r²SCAN gives Pb5Zr3Ti2O15 (PZT 60/40) in No. 8 a cell volume (50 atoms) of 692.5 Å³. vdW-DF2 predicts that Cu2SO4 (dicopper sulfate) in No. 70 has a unit cell volume of 769.4 Å³ and a number of atoms in the cell of 56. PBEsol predicts that MnNi2Ga intermetallic in No. 123 has a cell volume V of 46.92 Å³ and a number of formula units Z of 1. PET-OMat-S (machine-learned potential) predicts that silver strontium lanthanum selenide (AgSr2LaSe4) in No. 10 has a volume of the conventional unit cell (8 atoms) of 233.5 Å³.